Computed values

formula & symmetry & theory & remark & result \\
\hline
gallium phosphate & F-43m, #216 & DFT (PBEsol) & - & magnetic moment 0.00 μB/formula unit \\
Co3Pd & P-3m1, #164 & DFT-LDA & another spin order may be lower & magnetic moment 5.24 μB per formula unit \\
CuMg5O6 & C2/m, #12 & r2SCAN meta-GGA & - & total magnetic moment 0.00 μB per formula unit \\
TlBiCoCl6 & P312 & r²SCAN+U+rVV10 & - & net magnetic moment per f.u. 3.00 μ_B \\
B2 cobalt monosilicide & - & DFT-LDA & - & total magnetic moment per formula unit 0.45 μB \\
KY3F10 & Fm-3m & r²SCAN0 & - & total spin moment 0.00 μB/formula unit \\
AgMnZrS4 & Imma, #74 & r2SCAN meta-GGA & - & net magnetic moment 0.00 μB/formula unit \\
K3NaCuCl6 & R-3m & HSE06 hybrid DFT & another spin order may be lower & magnetic moment 1.00 μB/formula unit \\
MgTi5In2 & Amm2, #38 & r2SCAN meta-GGA & - & magnetic moment per formula unit 6.54 μB \\
rock-salt gadolinium nitride & - & LAK & - & net magnetic moment 7.00 μB/formula unit \\
Ca4NiO5 & Pmmn, #59 & r²SCAN+U & the magnetic order is undecided & total spin moment 0.00 μB per formula unit \\
Zr3InH2 & P4/mmm & r2SCAN meta-GGA & - & total spin moment 0.00 μB/formula unit \\
USbTe & P4/nmm, #129 & LDA (VWN) & - & net moment per formula unit 2.52 μB \\
potassium metagallate & Ima2, #46 & r2SCAN meta-GGA & - & net moment 0.00 μB/formula unit \\
Na3Ca2AmO6 & C2/m, #12 & r2SCAN meta-GGA & - & total magnetic moment per formula unit 4.00 μB \\
Ga2GeO5 & I41/amd, #141 & r2SCAN meta-GGA & - & total spin moment 0.00 μB/formula unit \\